* AgRhRu2 (space group P3m1): PET-OMat-S (machine-learned potential) GH 92.55 GPa, VRH-averaged elastic modulus E 240.0 GPa, stiffness matrix element C11 388.4 GPa, stiffness matrix element C12 149.8 GPa, stiffness matrix element C13 97.75 GPa, stiffness matrix element C33 320.3 GPa
* K2AuInI6 (space group P4/mmm): PET-OMat-S (machine-learned potential) GH 6.40 GPa, VRH-averaged elastic modulus E 17.33 GPa, stiffness matrix element C11 37.82 GPa, stiffness matrix element C12 11.98 GPa, stiffness matrix element C13 12.82 GPa, stiffness matrix element C33 29.68 GPa
* ZnHgSTe (space group R3m): PET-OMat-S (machine-learned potential) GH 19.05 GPa, VRH-averaged elastic modulus E 50.08 GPa, stiffness matrix element C11 74.91 GPa, stiffness matrix element C12 31.55 GPa, stiffness matrix element C13 26.18 GPa, stiffness matrix element C33 87.39 GPa
* Li8SeS3 (space group Pm-3m): PET-OMat-S (machine-learned potential) GH 29.80 GPa, VRH-averaged elastic modulus E 70.86 GPa, maximum zone-centre phonon frequency ω_max of the modelled cell 489.8 cm^-1, excess enthalpy over a mechanical mixture of Fm-3m Li2S and Fm-3m Li2Se 5.291 meV atom⁻¹, Poisson's ratio (Voigt–Reuss–Hill average) 0.189, longitudinal sound speed in the polycrystalline material 6.250 km/s